Simulation summary

Ga3Ru4Ge in #47 was studied in r²SCAN, where its reflectance (450 nm) equals 48 %, its reflectance (550 nm) equals 38 %, its reflectance (633 nm) equals 28 % and its reflectance (650 nm) equals 26 %.
Within r²SCAN, CuSbS in #62 is found to have a states at the Fermi level of 0.015 per eV per atom.
Within r²SCAN, Nb3IrRb2O12 in #166 is found to have a sizes of spin moments (with spin-orbit coupling, Ir) of 0.66 μB and a net spin moment (with spin-orbit coupling) of 1.89 μB per formula unit.
Within HSE06, ScGeSe3 in #148 is found to have a theoretical least direct gap of 2.06 eV.
Within PBEsol, AgCs3F6 in #2 (at 4 GPa) (remark: doubtful: the cells may be in different spin or electronic states, so their differences needn't come from the stated change) is found to have a theoretical band gap of 0.3 eV.
Sc8As3P3S in #166 was studied in r²SCAN, where its field gradient Vzz (As) equals 1.75 ×10²¹ V/m², its field gradient's asymmetry (As) equals 0.97, its quadrupole coupling size (As) equals 13.2 MHz, its highest NQR line (As) equals 7.56 MHz, its field gradient Vzz (P) equals -0.64 ×10²¹ V/m² and its field gradient's asymmetry (P) equals 0.87.
Within r²SCAN, the (131) Ca5As4P4 surface in #12 (top layer P, then As, from the bulk band edges) is found to have a surface ionization energy of 4.4 eV.
a film of In (110) [I4/mmm] on Ni2Si (001) [Pnma], fit 3 was studied in r²SCAN+rVV10, where its work of separation equals 2.40 J/m², its shortest distance across equals 2.53 Å and its contact potential equals -0.652 eV.
NbGaO4 in #12 was studied in r²SCAN (remark: without LO-TO splitting), where its highest zone-center phonon equals 919 cm⁻¹.
Within r²SCAN, RbLiMgB4H16 in #41 is found to have a volume of 10 Å³ per atom.
Within rev-vdW-DF2, CuN3 in #141 (at 2 GPa) is found to have a volume of 11 Å³ per atom.
Within r²SCAN, YLa7 in #225 is found to have a bulk modulus of 25 GPa.
NiPTe in Pbcn was studied in r²SCAN+rVV10, where its nearest neighbours (P–P) equals 2.18 Å, its nearest neighbours (Ni–P) equals 2.20 Å and its nearest neighbours (Ni–Te) equals 2.53 Å.
Within r²SCAN with HSE06 band edges, TiP on AlGaN2(0001) (remark: this method failed its lab check) is found to have an electron barrier of 0.94 eV and a hole barrier of 3.24 eV.
VMgF5 in #15 was studied in r²SCAN+U, where its energy above hull equals 36 meV/atom and its density equals 3.29 g/cm³.
Within r²SCAN+rVV10, Sn2CsCl5 in #140 is found to have a hole mass (in the ab plane) of 2.2 m_e and a hole mass (along c) of 5.1 m_e.